Al3Ru2Ni (P4/mmm) by r²SCAN -> Ni 3d PDOS at E_F (states/eV/Ni atom) 0.42, Ru 4d PDOS at E_F (states/eV/Ru atom) 0.98, Al 3p PDOS at E_F (states/eV/Al atom) 0.16
Dy6FeTe2 (P-62m) by r2SCAN+rVV10 -> Dy 5d PDOS at E_F (states/eV/Dy atom) 0.83, Fe 3d PDOS at E_F (states/eV/Fe atom) 0.72, Te 5s PDOS at E_F (states/eV/Te atom) 0.006, Te 5p PDOS at E_F (states/eV/Te atom) 0.064
SnPd6Mn2 (P-1) by r²SCAN -> Mn 3d PDOS at E_F (states/eV/Mn atom) 0.21, Pd 4d PDOS at E_F (states/eV/Pd atom) 0.22, Sn 5s PDOS at E_F (states/eV/Sn atom) 0.096, Sn 5p PDOS at E_F (states/eV/Sn atom) 0.40
Al10Mg7 (R-3m) by r²SCAN -> Al 3p PDOS at E_F (states/eV/Al atom) 0.32
Y4SrS5 (C2/m) by r²SCAN -> Sr 4d PDOS at E_F (states/eV/Sr atom) 0.27, Y 4d PDOS at E_F (states/eV/Y atom) 0.72, S 3p PDOS at E_F (states/eV/S atom) 0.061
CrInTe2 (P-3m1) by r2SCAN+rVV10 -> In 5s PDOS at E_F (states/eV/In atom) 0.10, In 5p PDOS at E_F (states/eV/In atom) 0.18, Cr 3d PDOS at E_F (states/eV/Cr atom) 0.45, Te 5s PDOS at E_F (states/eV/Te atom) 0.026, Te 5p PDOS at E_F (states/eV/Te atom) 0.23
Pd2V3 (I4/mmm) by r²SCAN -> V 3d PDOS at E_F (states/eV/V atom) 0.88, Pd 4d PDOS at E_F (states/eV/Pd atom) 0.31
SnIrBaGe2 (I4mm) by r²SCAN -> Ba 5d PDOS at E_F (states/eV/Ba atom) 0.23, Ir 5d PDOS at E_F (states/eV/Ir atom) 0.43, Sn 5s PDOS at E_F (states/eV/Sn atom) 0.039, Sn 5p PDOS at E_F (states/eV/Sn atom) 0.34, Ge 4s PDOS at E_F (states/eV/Ge atom) 0.040, Ge 4p PDOS at E_F (states/eV/Ge atom) 0.20
Ga4IrSc (Cmcm) by r²SCAN -> Sc 3d PDOS at E_F (states/eV/Sc atom) 0.52, Ir 5d PDOS at E_F (states/eV/Ir atom) 0.32, Ga 4s PDOS at E_F (states/eV/Ga atom) 0.037, Ga 4p PDOS at E_F (states/eV/Ga atom) 0.19
AlGa2Rh3 (P4/mmm) by r²SCAN -> Rh 4d PDOS at E_F (states/eV/Rh atom) 0.36, Ga 4s PDOS at E_F (states/eV/Ga atom) 0.041, Ga 4p PDOS at E_F (states/eV/Ga atom) 0.15, Al 3p PDOS at E_F (states/eV/Al atom) 0.13
Ba3Ge2Sb2 (Immm) by r2SCAN+rVV10 -> Ba 5d PDOS at E_F (states/eV/Ba atom) 0.35, Ge 4s PDOS at E_F (states/eV/Ge atom) 0.040, Ge 4p PDOS at E_F (states/eV/Ge atom) 0.66, Sb 5s PDOS at E_F (states/eV/Sb atom) 0.032, Sb 5p PDOS at E_F (states/eV/Sb atom) 0.21
AlCrRu2 (P4/mmm) by r²SCAN -> Ru 4d PDOS at E_F (states/eV/Ru atom) 0.38, Cr 3d PDOS at E_F (states/eV/Cr atom) 0.85, Al 3p PDOS at E_F (states/eV/Al atom) 0.053
Al3MoTi6 (P2_1/m) by r²SCAN -> Ti 3d PDOS at E_F (states/eV/Ti atom) 0.86, Mo 4d PDOS at E_F (states/eV/Mo atom) 0.28, Al 3p PDOS at E_F (states/eV/Al atom) 0.17
Sc8C3OS4 (R-3m) by r²SCAN -> Sc 3d PDOS at E_F (states/eV/Sc atom) 0.41, C 2p PDOS at E_F (states/eV/C atom) 0.053, O 2p PDOS at E_F (states/eV/O atom) 0.030, S 3p PDOS at E_F (states/eV/S atom) 0.046
Ca2AgSn5 (I-42m) by r²SCAN -> Ca 3d PDOS at E_F (states/eV/Ca atom) 0.37, Ag 4d PDOS at E_F (states/eV/Ag atom) 0.051, Sn 5s PDOS at E_F (states/eV/Sn atom) 0.067, Sn 5p PDOS at E_F (states/eV/Sn atom) 0.43
Pd2PtAg (R-3m) by r²SCAN -> Pd 4d PDOS at E_F (states/eV/Pd atom) 1.09, Pt 5d PDOS at E_F (states/eV/Pt atom) 1.39, Ag 4d PDOS at E_F (states/eV/Ag atom) 0.079
Cr2InTl3Se6 (C2/m) by r2SCAN+rVV10 -> Tl 6s PDOS at E_F (states/eV/Tl atom) 0.014, Tl 6p PDOS at E_F (states/eV/Tl atom) 0.036, In 5s PDOS at E_F (states/eV/In atom) 0.017, In 5p PDOS at E_F (states/eV/In atom) 0.001, Cr 3d PDOS at E_F (states/eV/Cr atom) 0.074, Se 4p PDOS at E_F (states/eV/Se atom) 0.036
Pt2Sc7S2 (Imm2) by r²SCAN -> Sc 3d PDOS at E_F (states/eV/Sc atom) 0.94, Pt 5d PDOS at E_F (states/eV/Pt atom) 0.13, S 3p PDOS at E_F (states/eV/S atom) 0.032
MgZrMn2Ge2 (P4mm) by r²SCAN -> Zr 4d PDOS at E_F (states/eV/Zr atom) 0.48, Mn 3d PDOS at E_F (states/eV/Mn atom) 0.33, Ge 4s PDOS at E_F (states/eV/Ge atom) 0.006, Ge 4p PDOS at E_F (states/eV/Ge atom) 0.11
Al4ZnRu3 (P4/mmm) by r²SCAN -> Ru 4d PDOS at E_F (states/eV/Ru atom) 0.43, Zn 3d PDOS at E_F (states/eV/Zn atom) 0.013, Al 3p PDOS at E_F (states/eV/Al atom) 0.15
In4CuPt (P4/mmm) by r²SCAN -> Pt 5d PDOS at E_F (states/eV/Pt atom) 0.19, Cu 3d PDOS at E_F (states/eV/Cu atom) 0.082, In 5s PDOS at E_F (states/eV/In atom) 0.073, In 5p PDOS at E_F (states/eV/In atom) 0.34
Au8Pd4Ba (I4/mmm) by r²SCAN -> Ba 5d PDOS at E_F (states/eV/Ba atom) 0.23, Pd 4d PDOS at E_F (states/eV/Pd atom) 0.34, Au 5d PDOS at E_F (states/eV/Au atom) 0.10
Ni3BaS3 (P6_3/m) by r²SCAN -> Ba 5d PDOS at E_F (states/eV/Ba atom) 0.088, Ni 3d PDOS at E_F (states/eV/Ni atom) 0.51, S 3p PDOS at E_F (states/eV/S atom) 0.21
HfPo (P6_3/mmc) by r²SCAN -> Hf 5d PDOS at E_F (states/eV/Hf atom) 0.47, Po 6p PDOS at E_F (states/eV/Po atom) 0.029